CuCoAl$_{2}$O$_{6}$ (space group R3), (11$\bar{2}$0) surface; r²SCAN+U; surface energy γ 1.83 J/m^2
CuHg$_{2}$GaS$_{4}$ (space group I$\bar{4}$), (101) surface; r²SCAN; surface energy γ 0.46 J/m^2
In$_{2}$SiF$_{6}$ (space group Fmmm), (001) surface, terminated by In over 2 F; r²SCAN+rVV10; surface energy γ 0.12 J/m^2
MnGaO$_{3}$ (space group C2/m), (100) surface; r²SCAN; surface energy γ 0.28 J/m^2
KMnO4 (space group Pnma), (210) surface, no spin; r²SCAN+U; surface energy γ 0.15 J/m^2
SrAl$_{4}$O$_{7}$ (strontium dialuminate) (space group Pmn2$_{1}$), (210) surface, terminated by O over Al; r²SCAN; surface energy γ 1.05 J/m^2
La$_{4}$Pt$_{2}$Bi (space group Cmcm), (010) surface, terminated by half a plane of La over La; r²SCAN; surface energy γ 0.98 J/m^2
Ti4N5 (space group I4/m), (001) surface; r²SCAN; surface energy γ 1.28 J/m^2
NiAgBi2 (space group P-3m1), (01-12) surface, no spin; r²SCAN+rVV10; surface energy γ 0.84 J/m^2
CsHSe (space group R3m), (11-20) surface, 11.2 Å film; PET-OMat-S (machine-learned potential); surface energy γ 0.13 J/m^2
HfTaN (space group P4/nmm), (100) surface, 8.2 Å thick film; r²SCAN; surface energy γ 2.62 J/m^2
TlLaS$_{2}$ (space group R$\bar{3}$m), (0001) surface; r²SCAN (remark: may be polar); surface energy γ 0.74 J/m^2
thiospinel CuNi$_{2}$S$_{4}$, (100) surface; r²SCAN; surface energy γ 0.65 J/m^2
BaPt$_{2}$Si$_{2}$ (space group C2/c), (31$\bar{3}$) surface, terminated by BaPt$_{2}$Si over 2 Si; r²SCAN; surface energy γ 1.02 J/m^2
AgCuZnGeSe4 (space group I-4), (110) surface; r²SCAN; surface energy γ 0.52 J/m^2
Ba$_{2}$AgScO$_{4}$ (space group P4/mmm), (210) surface; r²SCAN; surface energy γ 0.94 J/m^2
Ti2PTe2 (space group R-3m), (0001) surface; r²SCAN+rVV10; surface energy γ 0.19 J/m^2
half-Heusler LuNiSb (space group F-43m), (331) surface, no spin; r²SCAN (remark: may be polar); surface energy γ 1.62 J/m^2
SrCu$_{2}$Sn (space group P6$_{3}$/mmc), (10$\bar{1}$0) surface, 7.6 Å thick film; rev-vdW-DF2; surface energy γ 0.96 J/m^2
CaAl$_{9}$ZrO$_{15}$(BO$_{3}$) (space group P6$_{3}$/m), (10$\bar{1}$0) surface, terminated by 2 O over O and 3 O; r²SCAN; surface energy γ 1.75 J/m^2
ordered GaSb$_{0.5}$As$_{0.5}$ (space group Pna2$_{1}$), (210) surface; r²SCAN+rVV10; surface energy γ 0.67 J/m^2
CrTiMoO$_{6}$ (space group P4$_{2}$nm), (110) surface; r²SCAN; surface energy γ 0.79 J/m^2
CaLa2Se4 (space group I-42d), (100) surface; r²SCAN+rVV10; surface energy γ 0.76 J/m^2
Cu6PtO8 (space group P-1), (010) surface; r²SCAN; surface energy γ 1.04 J/m^2